Q: What does r2SCAN give for cubic MnNiRhIn (F$\bar{4}$3m) (remark: metallic, and in good metals electrons carry most of the heat)?
A: The bulk modulus divided by modulus of rigidity is 2.45, the longitudinal speed of sound is 5.10 km/s, the shear-wave speed c$_s$ is 2.63 km/s, the average acoustic velocity is 2.94 km/s, the Debye temperature T$_D$ is 358 K and the minimal lattice thermal conductivity (k$_{min}$) is 0.96 W/mK.

Task: estimate the r2SCAN result for Ti2Si2AsSe (P4mm).
Answer: imaginary part of the interband dielectric function at 3 eV 23 and imaginary part of the interband dielectric function at 5 eV 14

Q: What does GLLB-SC give for trigonal BeZnTe$_2$ (P3m1)?
A: The hole effective mass (harmonic mean over directions) is 0.331 mₑ.

Q: What does PET-MAD-S 1.6 (machine-learned potential) give for a (0 0 1) slab of tetragonal Zr$_5$Se$_4$ (I4/m) (film 7.2 angstroms in thickness)?
A: The surface energy per unit area is 1.28 J/m^2.